- tetragonal intermetallic LaSc<sub>2</sub>Cu in #123: r²SCAN ρλ figure of merit along the worst transport axis 20.3 ×10⁻¹⁶ Ω m²
- Ba3SnP3 in P21/c, S on P's site, site 4e at 0.26 0.7 0.87: r2SCAN+rVV10 with HSE06 band edges (+/-) transition level above the valence band 0.90 eV, (+/-) transition level below the conduction band 0.48 eV
- monoclinic rubidium sodium plutonium bromide (RbNaPu<sub>2</sub>Br<sub>8</sub>) in #10: r2SCAN+rVV10 energy above the convex hull 78 meV per atom, cohesive energy (E<sub>coh</sub>) 3.64 eV atom⁻¹, crystal density 4.75 g cm⁻³, heat of formation with spin-orbit effects included -1.845 eV atom⁻¹
- rhombohedral potassium lanthanum bismuth sulfide (K<sub>4</sub>La<sub>3</sub>BiS<sub>8</sub>) in #166: r2SCAN+rVV10 energy above the convex hull 0.0 meV per atom, cohesive energy (E<sub>coh</sub>) 4.61 eV atom⁻¹, crystal density 3.82 g cm⁻³, heat of formation with spin-orbit effects included -1.869 eV atom⁻¹
- a-O-La-Hf (18.2 at.% La and 18.2 at.% Hf, balance O), interstitial H atom (H<sub>i</sub>), arithmetic mean over sites: HSE06 (remark: this method missed its lab check; a learned potential made the glass) vertical level position in the gap measured from E<sub>V</sub>, charge change -1 to 0 0.16 eV, vertical trap depth below the conduction band edge for q = -1 → 0 5.17 eV
- tetragonal intermetallic Ir<sub>5</sub>Sn<sub>7</sub> in #107: r²SCAN (1/ρ)(dρ/dT) at 300 K 0.35 % per K, resistivity ρ at T = 77 K 13 μΩ·cm, resistivity of a 8 nm nanowire along the most favorable of the three axes at 300 K 82 μΩ·cm, electronic mean free path λ at T = 300 K weighted by contribution to the current 5.1 nm, Drude scattering time τ at 300 K 11 fs, electronic thermal conductivity from the Wiedemann–Franz law at 300 K 12 W/m-K
- monoclinic La<sub>3</sub>Mg<sub>4</sub>Sb<sub>5</sub>O<sub>21</sub> in #5: r²SCAN cell volume per atom 12.6 Å3/atom
- orthorhombic strontium platinum rhodium nitride (Sr<sub>2</sub>PtRhN<sub>2</sub>) in #47: r²SCAN hyperbolic bandwidth 1.26 eV, mean ε2 over 800–2500 nm (interband only, no Drude term) 9.2
- tetragonal K<sub>2</sub>CaZr(C<sub>2</sub>O<sub>4</sub>)<sub>4</sub>·8H<sub>2</sub>O in #82: r²SCAN NLO coefficient d<sub>powder</sub> 0.39 pm/V, maximum second-order NLO coefficient d for co-polarized fundamental and SH waves 0.54 pm/V, Miller's ratio 0.142 pm/V
- monoclinic copper manganese chloride (Cu<sub>2</sub>MnCl<sub>6</sub>) in #14: r2SCAN+U cell volume per atom 21.4 Å3/atom
- monoclinic intermetallic Ca<sub>2</sub>PdAu in #11, (010) face, 8.9 Å slab: PBEsol electronic density of states near the Fermi level (within about 0.2 eV) 0.491 states/eV per atom
- orthorhombic manganese(II) orthovanadate: r2SCAN+U enthalpy of formation -2.30 eV atom⁻¹